* smithsonite (ZnCO3) in R-3c, no. 167: r2SCAN unit cell volume (hexagonal axes, Z = 6) 280.2 Å³
* Te in C2/m, no. 12: PET-MAD-S 1.6 (machine-learned potential) (remark: doubtful: it relaxed to a cell whose proportions differ from the given one's by over 8%) unit cell volume (6 atoms) 194.7 Å³, volume per atom 32.45 Å³
* SnGe9 in Imm2, no. 44: HSE06 unit cell volume 481.3 Å³, number of atoms in the cell 20, volume per atom 24.06 Å³
* ScAsSe3 in P2_1/m, no. 11: PBEsol unit cell volume 237.8 Å³, number of atoms in the cell 10
* CaRhIn5 in P4/mmm, no. 123: r2SCAN unit cell volume (7 atoms) 162.7 Å³
* TiNb2Si6 in C222, no. 21: HSE03 unit cell volume (18 atoms) 257.1 Å³
* Y6Ru4AgAu in I4/mmm, no. 139: PET-OMAD-S (machine-learned potential) unit cell volume 483.9 Å³, number of formula units Z 2
* Na2RuBr6 in R-3, no. 148: r2SCAN+rVV10 unit cell volume (hexagonal axes, Z = 3) 737.9 Å³
* NaMnO4 in C2/m, no. 12: PBE unit cell volume 555.8 Å³, number of formula units Z 4, volume per atom 23.16 Å³
* Ba2MgH6 in P-3m1, no. 164: r2SCAN unit cell volume 126.9 Å³, number of atoms in the cell 9
* HfTiTa8Mo2 in P-1, no. 2: r2SCAN unit cell volume 213.9 Å³, number of formula units Z 1
* Lu6MnAs2 in P-62m, no. 189: r2SCAN unit cell volume 208.9 Å³, number of atoms in the cell 9, volume per atom 23.21 Å³
* LuNbO4 in C2/m: HSE06 unit cell volume (Z = 4) 354.3 Å³
* La2Y2PtCu3 in Pmm2, no. 25: vdW-DF2 unit cell volume 205.0 Å³, number of formula units Z 1
* Nb2Ni2GeSi in P4mm, no. 99: r2SCAN+rVV10 unit cell volume (6 atoms) 82.60 Å³
* CuAl2PSe2 in I-4m2, no. 119: HSE06 unit cell volume (Z = 2) 256.5 Å³